compound & space group & functional & remark & result \\
\hline
Cd2Mn3O8 & C2/m & r²SCAN+U & - & unit-cell volume (Z = 2) 293.3 Å³ \\
Ge2TaV & P21/m, monoclinic & r²SCAN & - & unit-cell volume (8 atoms) 134.2 Å³ \\
α-tungstia & P4/nmm, tetragonal & PBE & - & unit-cell volume 114.7 Å³; number of atoms in the cell 8 \\
Ga8Os3Y3 & Pm-3m, cubic & r²SCAN & - & unit-cell volume (14 atoms) 262.1 Å³; volume per atom 18.72 Å³ \\
C3Sc2Y4 & C2/m, monoclinic & PBEsol & - & unit-cell volume (Z = 2) 372.4 Å³ \\
Cu3Mg2O6Sb & R-3c, rhombohedral & r²SCAN & - & unit-cell volume (hexagonal axes) 852.5 Å³; number of atoms in the cell 72; volume per atom 11.84 Å³ \\
O6Sc2SrTi & R32, rhombohedral & BLYP & - & unit-cell volume (hexagonal axes) 403.1 Å³; number of formula units Z 3 \\
hexagonal close-packed elemental tantalum & - & r²SCAN & - & unit-cell volume 37.09 Å³; number of atoms in the cell 2 \\
NiSe (nickel monoselenide) & F-43m, cubic & r²SCAN & - & unit-cell volume 147.5 Å³; number of formula units Z 4 \\
Sn3C2Ge & P3m1 & CHGNet 0.3.0 (machine-learned potential) & doubtful: it relaxed to a cell whose proportions differ from the given one's by over 8% & unit-cell volume 119.5 Å³; number of atoms in the cell 6 \\
MnAlGe & I4mm & WC & - & unit-cell volume (6 atoms) 77.27 Å³ \\
shcherbinaite (divanadium pentoxide) & - & PET-OMAD-S (machine-learned potential) & - & unit-cell volume (14 atoms) 180.3 Å³; volume per atom 12.88 Å³ \\